With DFT (PBEsol), we obtain for tetragonal PdCu₄ (P4₂/m) (under biaxial strain of +2.4% in the (001) plane) a density of states N(E) averaged over approximately E_F ± 0.4 eV of 0.310 states/eV per atom, an E_strain of 4.803 meV/atom and a ⟨σ_∥⟩ (tension positive) of 2.411 GPa.
With r2SCAN+D3(BJ)-ATM, we obtain for a Ta-on-Ge substitution in chalcopyrite CdGeP₂ (I4̄2d) (site fraction 1/8) (remark: doubtful: it includes the strain energy of another functional's geometry) a ΔE_sub of 0.3 eV.
With r2SCAN meta-GGA, we obtain for hexagonal BaZn₅ (P6/mmm) a cell volume per atom of 20 A^3/atom.
Calculations on tetragonal Mg₂YZn₄ (I4/mmm) with HSE06 hybrid DFT yield a density of states N(E) averaged over approximately E_F ± 0.2 eV of 0.310 states/eV per atom.
With HSE06 hybrid DFT, we obtain for orthorhombic Rb₃CuGe₄ (Pmmn) a calculated band gap E_g of 1.4 eV.
Calculations on CsCaP3O9 (Pnma) (at 300 K) with r2SCAN meta-GGA yield a size of cubic forces relative to harmonic forces in per cent for classical thermal motion of 13.
Calculations on orthorhombic V₄AlSn (Cmmm) with DFT-LDA yield a bulk elastic modulus of 171 GPa.
Calculations on cubic NiCr₂S₄ (Fd3̄m) with r2SCAN meta-GGA yield an EFG V_zz (Ni) of 0.00 ×10²¹ V/m², an EFG V_zz (Cr) of -0.14 ×10²¹ V/m², an EFG asymmetry parameter η at the Cr site of 0.00, a magnitude of the Cr quadrupole coupling constant of 0.521 MHz, a highest pure quadrupole resonance frequency of chromium of 0.261 MHz and an EFG V_zz (S) of 2.39 ×10²¹ V/m².
Calculations on CuGa3O5 (P21/m) with r2SCAN+U+rVV10 yield a shear modulus μ of 69 GPa and an E-modulus of 183 GPa.
With r2SCAN+rVV10 shifted to the HSE06 gap, we obtain for monoclinic Cs₂TaCl₄F₂ (C2/m) an index of refraction at 6° to the a-axis for a wavelength of 589 nm of 1.64, a b-axis refractive index at 589 nm of 1.74 and a refractive index at 589 nm nearly normal to the ab plane of 1.74.
Calculations on hexagonal AgTa₄S₈ (P6₃/mmc) with r2SCAN meta-GGA yield a bare Drude plasma energy of 2.10 eV, a lowest principal unscreened plasma frequency of 0.73 eV, a ħω of the lowest plasmon of 1.20 eV, a width of the transparency window above the plasmon of 0.00 eV, a solar energy absorption of an opaque layer of 71 % and a light transmittance τ_v of a 10 nm layer of 68 %.
With r2SCAN+rVV10 with HSE06 band edges, we obtain for P21/m Bi2In4S9(001) on I-42d ZnGeAs2(110) a valence band offset (Bi₂In₄S₉ relative to ZnGeAs₂) of -1.54 eV.